First-principles data

Task: estimate the DFT-r2SCAN result for Ca2Y2Pd3 (R-3m, rhombohedral).
Answer: convex hull distance ΔE_hull 55 meV per atom, cohesive energy 4.23 eV/atom, density of states at the Fermi level 0.81 per eV per atom, unrenormalized Sommerfeld coefficient γ_0 13.37 mJ/(mol K²) and volumetric mass density 5.61 g/cm3

Task: estimate the DFT-r2SCAN result for Ag2BrF2 (Immm, orthorhombic).
Answer: convex hull distance ΔE_hull 4 meV per atom, cohesive energy 2.75 eV/atom, density of states at the Fermi level 0.49 per eV per atom, unrenormalized Sommerfeld coefficient γ_0 5.80 mJ/(mol K²) and volumetric mass density 5.54 g/cm3

Task: estimate the DFT-r2SCAN result for Hf2TiAu (P4/mmm).
Answer: convex hull distance ΔE_hull 85 meV per atom, cohesive energy 5.48 eV/atom, density of states at the Fermi level 0.87 per eV per atom, unrenormalized Sommerfeld coefficient γ_0 8.20 mJ/(mol K²), volumetric mass density 12.83 g/cm3 and SOC-corrected formation energy -0.291 eV/atom

Task: estimate the DFT-r2SCAN result for Cs3Sr(BO3)2 (P-3m1, trigonal).
Answer: convex hull distance ΔE_hull 42 meV per atom, cohesive energy 5.10 eV/atom, density of states at the Fermi level 0.50 per eV per atom, unrenormalized Sommerfeld coefficient γ_0 14.0 mJ/(mol K²) and volumetric mass density 4.31 g/cm3

Task: estimate the DFT-r2SCAN result for SrMgAu2Zn2 (P-3m1, trigonal).
Answer: convex hull distance ΔE_hull 0.0 meV per atom, cohesive energy 2.78 eV/atom, density of states at the Fermi level 0.41 per eV per atom, unrenormalized Sommerfeld coefficient γ_0 5.82 mJ/(mol K²), volumetric mass density 8.36 g/cm3 and SOC-corrected formation energy -0.577 eV/atom

Q: What does DFT-r2SCAN give for Mn2Ni5Al (Fmmm, orthorhombic)?
A: The convex hull distance ΔE_hull is 50 meV per atom, the cohesive energy is 4.47 eV/atom, the density of states at the Fermi level is 0.72 per eV per atom, the unrenormalized Sommerfeld coefficient γ_0 is 13.60 mJ/(mol K²) and the volumetric mass density is 7.79 g/cm3.

Q: What does DFT-r2SCAN give for TbGa2 (P6/mmm, hexagonal)?
A: The convex hull distance ΔE_hull is 0.0 meV per atom, the density of states at the Fermi level is 0.36 per eV per atom, the unrenormalized Sommerfeld coefficient γ_0 is 2.55 mJ/(mol K²) and the volumetric mass density is 7.93 g/cm3.

Task: estimate the r2SCAN+rVV10 result for Rb4PaNp3S8 (R-3m, rhombohedral).
Answer: convex hull distance ΔE_hull 13 meV per atom, cohesive energy 4.97 eV/atom, density of states at the Fermi level 0.29 per eV per atom, unrenormalized Sommerfeld coefficient γ_0 10.9 mJ/(mol K²), volumetric mass density 5.69 g/cm3 and SOC-corrected formation energy -1.808 eV/atom

Q: What does DFT-r2SCAN give for HfTi5Ru6 (Immm)?
A: The convex hull distance ΔE_hull is 20 meV per atom, the cohesive energy is 6.45 eV/atom, the density of states at the Fermi level is 0.19 per eV per atom, the unrenormalized Sommerfeld coefficient γ_0 is 5.3 mJ/(mol K²), the volumetric mass density is 9.55 g/cm3 and the SOC-corrected formation energy is -0.824 eV/atom.

Task: estimate the DFT-r2SCAN result for Zr2PtAu (P21/m).
Answer: convex hull distance ΔE_hull 13 meV per atom, cohesive energy 6.01 eV/atom, density of states at the Fermi level 0.66 per eV per atom, unrenormalized Sommerfeld coefficient γ_0 6.24 mJ/(mol K²), volumetric mass density 12.03 g/cm3 and SOC-corrected formation energy -0.915 eV/atom

Q: What does DFT-r2SCAN give for Mg2Ir5InB2 (P4/mbm, tetragonal)?
A: The convex hull distance ΔE_hull is 0.0 meV per atom, the cohesive energy is 5.85 eV/atom, the density of states at the Fermi level is 0.25 per eV per atom, the unrenormalized Sommerfeld coefficient γ_0 is 5.9 mJ/(mol K²), the volumetric mass density is 13.86 g/cm3 and the SOC-corrected formation energy is -0.442 eV/atom.

Task: estimate the DFT-r2SCAN result for YIrBi (P-62m, hexagonal).
Answer: convex hull distance ΔE_hull 112 meV per atom, cohesive energy 5.21 eV/atom, density of states at the Fermi level 0.53 per eV per atom, unrenormalized Sommerfeld coefficient γ_0 3.75 mJ/(mol K²), volumetric mass density 12.11 g/cm3 and SOC-corrected formation energy -0.641 eV/atom

Q: What does DFT-r2SCAN give for Co4InSn6 (I-42m, tetragonal)?
A: The convex hull distance ΔE_hull is 95 meV per atom, the cohesive energy is 3.62 eV/atom, the density of states at the Fermi level is 0.45 per eV per atom, the unrenormalized Sommerfeld coefficient γ_0 is 11.7 mJ/(mol K²), the volumetric mass density is 8.57 g/cm3 and the SOC-corrected formation energy is 0.095 eV/atom.

Task: estimate the DFT-r2SCAN result for Ca5ScIn6 (Immm, orthorhombic).
Answer: convex hull distance ΔE_hull 22 meV per atom, cohesive energy 2.96 eV/atom, density of states at the Fermi level 0.45 per eV per atom, unrenormalized Sommerfeld coefficient γ_0 12.6 mJ/(mol K²) and volumetric mass density 4.76 g/cm3

Q: What does DFT-r2SCAN give for FeNiP (P4/nmm, tetragonal)?
A: The convex hull distance ΔE_hull is 31 meV per atom, the cohesive energy is 4.64 eV/atom, the density of states at the Fermi level is 0.29 per eV per atom, the unrenormalized Sommerfeld coefficient γ_0 is 2.04 mJ/(mol K²) and the volumetric mass density is 7.08 g/cm3.

Task: estimate the DFT-r2SCAN result for NaCl-type cerium nitride (CeN).
Answer: convex hull distance ΔE_hull 0.0 meV per atom, cohesive energy 6.08 eV/atom, density of states at the Fermi level 0.88 per eV per atom, unrenormalized Sommerfeld coefficient γ_0 4.16 mJ/(mol K²) and volumetric mass density 7.81 g/cm3
As measured, it has a cohesive energy of 293 kcal/mol (six-coordinate structure), a Sommerfeld coefficient of 8.3 mJ/(mol K²) (quoted value) and a density of 8.09 g/cm³ (cubic, theoretical).

Task: estimate the r2SCAN+rVV10 result for Tl3Cr2SbSe6 (C2/m, monoclinic).
Answer: convex hull distance ΔE_hull 20 meV per atom, cohesive energy 3.39 eV/atom, density of states at the Fermi level 0.08 per eV per atom, unrenormalized Sommerfeld coefficient γ_0 2.3 mJ/(mol K²), volumetric mass density 7.37 g/cm3 and SOC-corrected formation energy -0.557 eV/atom

Q: What does DFT-r2SCAN give for Hf4WZn3 (P4/mmm)?
A: The convex hull distance ΔE_hull is 45 meV per atom, the cohesive energy is 4.91 eV/atom, the density of states at the Fermi level is 0.45 per eV per atom, the unrenormalized Sommerfeld coefficient γ_0 is 8.40 mJ/(mol K²), the volumetric mass density is 12.61 g/cm3 and the SOC-corrected formation energy is -0.174 eV/atom.

Q: What does r2SCAN+rVV10 give for RbK3U2Te6 (C2/m, monoclinic)?
A: The convex hull distance ΔE_hull is 0.0 meV per atom, the cohesive energy is 3.78 eV/atom, the density of states at the Fermi level is 0.18 per eV per atom, the unrenormalized Sommerfeld coefficient γ_0 is 4.9 mJ/(mol K²), the volumetric mass density is 5.25 g/cm3 and the SOC-corrected formation energy is -1.248 eV/atom.

Q: What does r2SCAN+rVV10 give for KOsP (P4/nmm, tetragonal)?
A: The convex hull distance ΔE_hull is 1 meV per atom, the cohesive energy is 4.76 eV/atom, the density of states at the Fermi level is 0.40 per eV per atom, the unrenormalized Sommerfeld coefficient γ_0 is 2.79 mJ/(mol K²), the volumetric mass density is 5.27 g/cm3 and the SOC-corrected formation energy is -0.389 eV/atom.

Task: estimate the DFT-r2SCAN result for Nb14VPt (P4/mmm, tetragonal).
Answer: convex hull distance ΔE_hull 9 meV per atom, cohesive energy 6.40 eV/atom, density of states at the Fermi level 0.89 per eV per atom, unrenormalized Sommerfeld coefficient γ_0 33.4 mJ/(mol K²), volumetric mass density 9.17 g/cm3 and SOC-corrected formation energy -0.124 eV/atom

Task: estimate the DFT-r2SCAN result for Pd5Pt4Si4 (I4/m).
Answer: convex hull distance ΔE_hull 95 meV per atom, cohesive energy 5.38 eV/atom, density of states at the Fermi level 0.23 per eV per atom, unrenormalized Sommerfeld coefficient γ_0 7.0 mJ/(mol K²), volumetric mass density 12.6 g/cm3 and SOC-corrected formation energy -0.595 eV/atom

Task: estimate the DFT-r2SCAN result for Y3AsS2 (P-3m1, trigonal).
Answer: convex hull distance ΔE_hull 9 meV per atom, cohesive energy 5.65 eV/atom, density of states at the Fermi level 0.35 per eV per atom, unrenormalized Sommerfeld coefficient γ_0 4.98 mJ/(mol K²) and volumetric mass density 5.04 g/cm3

Task: estimate the DFT-r2SCAN result for La6Zn2Al (Immm, orthorhombic).
Answer: convex hull distance ΔE_hull 67 meV per atom, cohesive energy 3.55 eV/atom, density of states at the Fermi level 1.29 per eV per atom, unrenormalized Sommerfeld coefficient γ_0 27.27 mJ/(mol K²) and volumetric mass density 5.91 g/cm3